First-principles data

- Au1 In3 Sr1 (space group I4mm, No. 107): DFT-r2SCAN density 7.90 g/cm³, energy above competing phases -21 meV/atom, cohesive energy 3.05 eV/atom, states at Fermi level 0.37 per eV per atom
- Mg1 O6 Si1 Y2 (space group R-3, No. 148): rev-vdW-DF2 calculated band gap 5.20 eV
- Ba2CeInS5 (space group Cmc21): r2SCAN+rVV10 electron mass (along a) 0.23 m_e, electron mass (along c) 0.42 m_e, electron mass (along b) 0.82 m_e
- HfSiS(001) grown on Au(111): r2SCAN+rVV10 work of separation 0.786 J/m², shortest distance across 2.58 Å, contact potential -0.485 eV
- Ca6Se5S (space group C2/m), holes: HSE06 + spin-orbit coupling Seebeck coefficient at 600 K (doping 1e+18 per cm³) 576 μV/K, Seebeck coefficient at 600 K (doping 1e+19 per cm³) 379 μV/K, Seebeck coefficient at 600 K (doping 1e+20 per cm³) 192 μV/K, Seebeck coefficient at 600 K (doping 1e+21 per cm³) 69 μV/K
- As2 Li3 Ra1 (space group C2/m, No. 12): DFT-HSE06 calculated band gap 0.81 eV
- Ir1 Nb2 Ni1 (space group P4/mmm, No. 123): DFT-r2SCAN shear modulus 82.7 GPa, Young's modulus 222 GPa, Poisson ratio 0.34, density 12.1 g/cm³, hydrostatic bulk modulus 237 GPa, universal anisotropy index 2.0
- Ac1 Cu2 H6 K1 (space group C2/c, No. 15): r2SCAN + spin-orbit coupling valence spin splitting 0.00 meV, valence spin splitting coefficient α 0.00 eV Å, conduction spin splitting 0.00 meV, conduction spin splitting coefficient α 0.00 eV Å
- α-HgS, Cl(S): r2SCAN+rVV10 with HSE06 band edges transition level above valence band (+1/-1) 1.73 eV, transition level below conduction band (+1/-1) 0.48 eV
- Sc2IrAuC (space group P4/mmm): DFT-r2SCAN mean Bader basin volume (Sc) 10.4 Å³, mean Bader basin volume (Ir) 21.6 Å³, mean Bader basin volume (Au) 27.8 Å³, mean Bader basin volume (C) 11.2 Å³
- alpha-HfNBr: r2SCAN+rVV10 electron mass within layers 0.35 m_e, electron density of states mass 1.4 m_e, effective density of conduction states at 300 K 4.3e+19 per cm³, distance to the next conduction band 1.02 eV, hole mass 0.64 m_e, hole mass within layers 0.43 m_e
- K4P4O12·2H2O (space group P-1, No. 2): DFT-r2SCAN elastic constant (C45) -0.2 GPa, elastic constant (C46) 0.7 GPa, elastic constant (C56) -1.4 GPa
- Ca4 O9 Ta2 (space group P2_1/c, No. 14), H(i), defect formation energy minimized over growth conditions: r2SCAN with HSE06 band edges formation energy with Fermi level in mid gap 0.73 eV
- MgPt8In2 (space group Immm): DFT-r2SCAN states at the Fermi level 0.73 per eV per atom
- gurimite (Ba3V2O8): r2SCAN shifted to the HSE06 gap onset of direct absorption at 1 per μm 5.55 eV, calculated onset above band gap 0.17 eV, onset of direct absorption at 10 per μm 5.59 eV, direct absorption at 589 nm 0.00 per μm, efficiency of an ideal solar cell 0.5 μm thick by direct absorption 0.0 %
- Ge2 Ni1 Pt1 Si2 (space group R-3m, No. 166), uniaxial [0001] strain of +1.2%: DFT-PBEsol density of states within about 0.2 eV of the Fermi level 0.341 states/eV per atom, energy relative to the unstrained cell 0.450 meV/atom, uniaxial stress, positive in tension 0.628 GPa
- zinc-blende BP (space group F-43m), interstitial P, in the growth that favours it most: r2SCAN with HSE06 band edges formation energy with Fermi level at valence band top (charge +1) 7.20 eV, formation energy with Fermi level at valence band top (charge 0) 7.77 eV, formation energy with Fermi level at valence band top (charge -1) 9.02 eV
- La1 Ni1 O4 (110) (space group P-1, No. 2), O-terminated, with O and LaNi beneath: r2SCAN+U surface energy 0.56 J/m2
- Cu2Au2Ag (space group C2/c), +1.5% biaxial strain in the (001) plane: PET-OMat-S (machine-learned potential) lowest optical phonon at the zone centre (negative if imaginary) 34.08 cm⁻¹
- Fe2 Ni1 Pd3 (100) (space group C2/m, No. 12), 15.8 Å thick film: DFT-PBEsol magnetic moment 1.32 μB/atom
- Ca1 In5 Rh6 (space group Cmmm, No. 65): DFT-r2SCAN elastic constant (C44) 81.0 GPa, elastic constant (C55) 78.8 GPa, elastic constant (C66) 54.7 GPa
- CeMoO4Cl (space group Pc): r2SCAN+U electrons per atom (filled shells, O 2p) 4.7, band centre from the valence band top (filled shells, O 2p) -4.39 eV, electrons per atom (filled shells, Cl 3p) 5.5, band centre from the valence band top (filled shells, Cl 3p) -3.05 eV
- Ga4 Hf1 Sc3 Ta4 (space group I4mm, No. 107), uniaxial [100] strain of -1.5%: SevenNet-0 (machine-learned potential) lowest optical phonon at the zone centre (negative if imaginary) 22.14 cm⁻¹
- Bi2 O6 Pt1 Zn1 (space group P2_1/c, No. 14): DFT-r2SCAN bulk modulus 110 GPa
- CaTa2O6 (space group Pnma), (010) surface, ending in half a plane of CaO2 over O, from the bulk band edges: DFT-r2SCAN surface electron affinity 3.07 eV
- Cd1 Ge2 K2 O6 (space group C222_1, No. 20): DFT-r2SCAN nearest neighbours (Ge–O) 1.72 Å, nearest neighbours (Cd–O) 2.15 Å, nearest neighbours (K–O) 2.65 Å
- F6 K1 Re1 (space group Fm-3m, No. 225): TM calculated band gap 0.00 eV
- O6 Pb2 Ti1 Zr1 (space group P4mm, No. 99), Al(Ti): DFT-HSE06 transition level above valence band (+1/-1) 0.50 eV, transition level below conduction band (+1/-1) 2.97 eV
- Rb1 S8 V5 (space group Cm, No. 8), evaluated at temperature T = 300 K: DFT-r2SCAN cubic forces at classical thermal displacements percent of harmonic 17, four phonon percent of heat carrying phonons scattering 8, tunnelling percent of conductivity 4
- YAsO4 (space group P21/c): SevenNet-l3i5 (machine-learned potential) shear modulus (Hill average) 85.94 GPa, Young's modulus (Hill average) 218.6 GPa, Poisson's ratio (Hill average) 0.272, longitudinal speed of sound in a polycrystal 7.033 km/s, transverse speed of sound in a polycrystal 3.937 km/s, elastic Debye temperature 580.2 K
- Cu7 Li1 Ni4 (001) (space group P-1, No. 2), non-spin-polarized: RPBE surface energy 1.27 J/m2
- As2 Cu1 Gd1 (102) (space group P4/nmm, No. 129): DFT-r2SCAN work function 3.92 eV